Computed values

Task: estimate the DFT (LDA) result for NiCu (space group Pm-3m, no. 221).
Answer: unit cell volume 20.98 Å³ and number of formula units Z 1

Task: estimate the BLYP result for GdRh2Si2 (space group I4/mmm).
Answer: unit cell volume 174.8 Å³ and number of formula units Z 2

Q: What does DFT-r2SCAN give for Mo3Si4N9 (space group P-6m2, no. 187)?
A: The conventional cell volume is 166.4 Å³ and the number of atoms in the cell is 16.

Task: estimate the MACE-MPA-0 (machine-learned potential) result for pyrite-type iron ditelluride (space group Pa-3, no. 205).
Answer: unit cell volume (12 atoms) 243.8 Å³

Task: estimate the MS1 result for FrAlS2 (space group C2/c, no. 15).
Answer: cell volume V 535.3 Å³ and number of formula units Z 4

Q: What does r2SCAN+rVV10 give for C3H3O3N7 (space group P-1, no. 2)?
A: The volume of the conventional unit cell is 333.1 Å³ and the number of atoms in the cell is 32.

Q: What does vdW-DF3-opt1 give for Ta4TiC5 (space group R-3m)?
A: The volume of the unit cell (hexagonal axes) is 325.4 Å³ and the number of atoms in the cell is 30.

Q: What does DFT-PBEsol give for Mg5S4Te (space group I-4m2, no. 119)?
A: The unit cell volume is 488.1 Å³ and the number of formula units Z is 2.

Task: estimate the ωB97X result for Rb2NaP (space group P63/mmc).
Answer: unit-cell volume (8 atoms) 268.0 Å³ and volume per atom 33.50 Å³

Task: estimate the DFT-r2SCAN result for LiNaTa2S6 (space group Amm2, no. 38).
Answer: unit cell volume 604.3 Å³, number of formula units Z 2 and volume per atom 30.21 Å³

Q: What does PET-OMat-S (machine-learned potential) give for Ba2AlNi3Ge4 (space group C222, no. 21)?
A: The unit cell volume (20 atoms) is 417.6 Å³.

Q: What does DFT-HSE06 give for LiBeGeO3 (space group P-1, no. 2)?
A: The volume of the conventional unit cell is 131.9 Å³ and the number of formula units Z is 2.

Task: estimate the r2SCAN+U result for Mn4Os2O9 (space group P-3c1, no. 165).
Answer: volume of the conventional unit cell (Z = 2) 337.8 Å³

Task: estimate the DFT-PBEsol result for MoNi5 (space group P-62m, no. 189).
Answer: unit cell volume 66.43 Å³ and number of formula units Z 1

Q: What does DFT-PBEsol give for Co5Ni6Al (space group Immm, no. 71)?
A: The volume of the conventional unit cell is 253.8 Å³ and the number of atoms in the cell is 24.

Q: What does SevenNet-0 (machine-learned potential) give for HfIrPd (space group Cmcm, no. 63) (remark: doubtful: it relaxed to a cell whose proportions differ from the given one's by over 8%)?
A: The conventional cell volume (12 atoms) is 202.5 Å³ and the volume per atom is 16.87 Å³.

Q: What does DFT-PBE give for InAlSb2 (space group P3m1, no. 156)?
A: The volume of the unit cell (4 atoms) is 132.0 Å³.

Q: What does r2SCAN+rVV10 give for KBe2PuCl8 (space group R-3, no. 148)?
A: The volume of the unit cell (hexagonal axes) is 873.4 Å³ and the number of formula units Z is 3.

Task: estimate the vdW-DF3-opt2 result for gold (space group R-3m, no. 166).
Answer: unit cell volume (hexagonal axes) 157.4 Å³ and number of atoms in the cell 9

Task: estimate the optB88-vdW result for TiW2Al5 (space group P4/mmm, no. 123).
Answer: unit cell volume 123.0 Å³ and number of formula units Z 1

Q: What does DFT (LDA) give for TiNi2 (space group Fd-3m, no. 227)?
A: The unit-cell volume (Z = 8) is 280.9 Å³ and the volume per atom is 11.71 Å³.

Task: estimate the BEEF-vdW result for CuAl2-type Ta2Ni.
Answer: unit cell volume (12 atoms) 189.7 Å³

Task: estimate the DFT-r2SCAN result for Li2Ni5H3 (space group I4/mmm, no. 139).
Answer: volume of the unit cell 167.0 Å³, number of formula units Z 2 and volume per atom 8.350 Å³

Q: What does DFT-r2SCAN give for SrTi2SnO6 (space group R3m, no. 160)?
A: The cell volume V (hexagonal axes) is 369.3 Å³ and the number of atoms in the cell is 30.

Task: estimate the DFT-HSE06 result for CsLiTe (space group P4/nmm, no. 129).
Answer: unit-cell volume (Z = 2) 212.2 Å³ and volume per atom 35.36 Å³

Task: estimate the DFT-HSE06 result for RbSr2Nb3O10 (space group P4/mmm, no. 123).
Answer: volume of the unit cell 234.9 Å³, number of atoms in the cell 16 and volume per atom 14.68 Å³

Task: estimate the DFT-r2SCAN result for Ga5Al3P5As3 (space group P3m1, no. 156).
Answer: volume of the unit cell 340.1 Å³, number of formula units Z 1 and volume per atom 21.26 Å³

Task: estimate the DFT-r2SCAN result for HoRuB2 (space group Pnma, no. 62).
Answer: volume of the conventional unit cell 196.2 Å³ and number of formula units Z 4

Task: estimate the r2SCAN+rVV10 result for Cs2HgTe (space group Fm-3m, no. 225).
Answer: conventional cell volume 694.2 Å³ and number of formula units Z 4

Task: estimate the DFT-r2SCAN result for CaNiCu4 (space group P-6m2, no. 187).
Answer: cell volume (Z = 1) 86.04 Å³

Task: estimate the DFT-PBEsol result for Ca3SbBr3 (space group Pm-3m, no. 221).
Answer: volume of the conventional unit cell 219.1 Å³ and number of atoms in the cell 7

Task: estimate the DFT-PBEsol result for UAsSe (space group P4/nmm, no. 129).
Answer: unit cell volume (Z = 2) 125.1 Å³